Computed values

## ordered MoSe1.5S0.5 in P3m1, nitrogen dopant on a selenium site, Wyckoff 1b, x = 1/3, y = 2/3, z = 0.87, at the chemical potential limit most favourable to the defect
r2SCAN+rVV10 with HSE06 band edges results
formation energy with Fermi level in mid gap: 1.15 eV

## BaAuSF in Cmme, vacant sulfur site, defect formation energy minimized over growth conditions
r2SCAN with HSE06 band edges results
formation energy with Fermi level in mid gap: 1.71 eV

## 3C-SiC, lithium dopant on a silicon site, defect formation energy minimized over growth conditions
r2SCAN with HSE06 band edges results
remark: further charges may be stable
formation energy with Fermi level in mid gap: 5.04 eV

## beta-TaON, carbon dopant on an oxygen site, defect formation energy minimized over growth conditions
r2SCAN with HSE06 band edges results
remark: further charges may be stable
formation energy with Fermi level in mid gap: 3.23 eV

## Rb2Se2 in P-62m, chlorine dopant on a selenium site, Wyckoff position 4h (1/3, 2/3, 0.2), at the chemical potential limit that most favours the defect
r2SCAN+rVV10 with HSE06 band edges results
formation energy with Fermi level in mid gap: 0.59 eV

## Pr5Si2O8(SeO3)3F in P-1, P on Si's site, site 2i at 0.12 0.72 0.38, in the growth that favours it most
r2SCAN with HSE06 band edges results
formation energy with Fermi level in mid gap: 0.20 eV

## KDyS2 in R-3m, native potassium interstitial, defect formation energy minimized over growth conditions
r2SCAN+rVV10 with HSE06 band edges results
formation energy with Fermi level in mid gap: 1.03 eV

## Hg2GeO4 in Fddd, Ge vacancy, in equilibrium with the phases into which the crystal would decompose
r2SCAN+rVV10 with HSE06 band edges results
remark: further charges may be stable
formation energy with Fermi level in mid gap: 4.57 eV

## delafossite CuRhO2 in R-3m, cobalt dopant on a rhodium site, defect formation energy minimized over growth conditions
r2SCAN with HSE06 band edges results
formation energy with Fermi level in mid gap: 0.18 eV

## PtP2S6 in C2, bromine dopant on a sulfur site, 4c site (0.24, -0.0, 0.76), most favorable growth conditions for this defect
r2SCAN+rVV10 with HSE06 band edges results
formation energy with Fermi level in mid gap: 1.64 eV

## ScGeSbO6 in P4_2nm, vacant scandium site, defect formation energy minimized over growth conditions
r2SCAN with HSE06 band edges results
formation energy with Fermi level in mid gap: 4.70 eV

## InAlO3 in P63/mmc, Tb on In's site, in the growth that favours it most
r2SCAN with HSE06 band edges results
formation energy with Fermi level in mid gap: 0.90 eV

## BaZr4(PO4)6 in R-3, zirconium-on-barium antisite defect, defect formation energy minimized over growth conditions
r2SCAN with HSE06 band edges results
remark: further charges may be stable
formation energy with Fermi level in mid gap: 2.50 eV

## PrOBr in P4/nmm, chlorine dopant on an oxygen site, defect formation energy minimized over growth conditions
r2SCAN+rVV10 with HSE06 band edges results
remark: further charges may be stable
formation energy with Fermi level in mid gap: 0.17 eV

## Ga2GeSe in I-42d, interstitial Se, in the growth that favours it most
r2SCAN with HSE06 band edges results
formation energy with Fermi level in mid gap: 3.04 eV

## Ta9VO25 in I-4, vacant tantalum site, at (0.12, 0.68, 1.0), Wyckoff 8g, synthesis conditions most conducive to this defect
r2SCAN with HSE06 band edges results
remark: further charges may be stable
formation energy with Fermi level in mid gap: 5.87 eV

## Cs3Bi2Br9 perovskite, native bromine interstitial, defect formation energy minimized over growth conditions
r2SCAN+rVV10 with HSE06 band edges results
formation energy with Fermi level in mid gap: 1.08 eV

## Ag3P11 in Cm, sulfur dopant on a phosphorus site, Wyck. 2a, frac. coords. 0.81 0 0.04, most defect-favoring growth limit
r2SCAN with HSE06 band edges results
formation energy with Fermi level in mid gap: 0.91 eV

## InGa2Te3 in C2/m, arsenic dopant on a tellurium site, Wyckoff 4i, x = 0.16, y = 0, z = 0.69, growth conditions giving the defect its lowest formation energy
r2SCAN+rVV10 with HSE06 band edges results
formation energy with Fermi level in mid gap: 0.46 eV

## Ag10Si3S11 in P-1, Al on Si's site, site 2i at 0.19 0.18 0.06, in the growth that favours it most
r2SCAN with HSE06 band edges results
formation energy with Fermi level in mid gap: 0.16 eV

## α-NaFeO2-type SrHfN2 in R-3m, interstitial H, in the growth that favours it most
r2SCAN with HSE06 band edges results
formation energy with Fermi level in mid gap: 0.61 eV

## La3ONS2 in C2/m, carbon dopant on a nitrogen site, defect formation energy minimized over growth conditions
r2SCAN with HSE06 band edges results
formation energy with Fermi level in mid gap: 2.29 eV

## AuOF in R-3, carbon dopant on an oxygen site, in equilibrium with the host's decomposition products
r2SCAN with HSE06 band edges results
remark: further charges may be stable
formation energy with Fermi level in mid gap: 6.62 eV

## Ag2BeSnSe4 in I-4, vacant selenium site, defect formation energy minimized over growth conditions
r2SCAN+rVV10 with HSE06 band edges results
remark: further charges may be stable
formation energy with Fermi level in mid gap: 1.48 eV